Computed values

C12H4N2Te2 (P-1)
functional: rVV10
unit cell volume (40 atoms): 551.3 Å³

NbWCr2N2 (P4/nmm)
functional: DFT-PBE
unit cell volume: 131.9 Å³
number of atoms in the cell: 12

orthorhombic Ni4PdPtRu2 (Pmm2, orthorhombic)
functional: MACE-MPA-0 (machine-learned potential)
unit cell volume: 103.8 Å³
number of formula units Z: 1
volume per atom: 12.97 Å³

tetragonal ZnAu2SiTe4 (I-4, tetragonal)
functional: DFT-r2SCAN
unit cell volume: 467.2 Å³
number of atoms in the cell: 16

monoclinic Sn2CoMg8 (C2/m, monoclinic)
functional: DFT-r2SCAN
unit cell volume: 469.7 Å³
number of atoms in the cell: 22

Li2CN2 (I4/mmm)
functional: AM05
unit cell volume: 123.6 Å³
number of atoms in the cell: 10

tetragonal NiAuFe (I4mm, tetragonal)
functional: DFT-HSE06
unit cell volume: 85.01 Å³
number of atoms in the cell: 6

rock-salt TaC (Fm-3m)
functional: DFT-PBEsol
unit cell volume (8 atoms): 87.51 Å³

orthorhombic Ga4NSb3 (Amm2, orthorhombic)
functional: DFT (LDA)
unit cell volume (Z = 2): 367.0 Å³

MnFe2GaO4(OH)4 (P21)
functional: DFT-r2SCAN
unit cell volume: 261.1 Å³
number of formula units Z: 2

ZrGe (Fm-3m)
functional: optB86b-vdW
unit cell volume (Z = 4): 163.0 Å³

monoclinic Pt2TiHfS8 (P2/m, monoclinic)
functional: rev-vdW-DF2
unit cell volume: 235.9 Å³
number of formula units Z: 1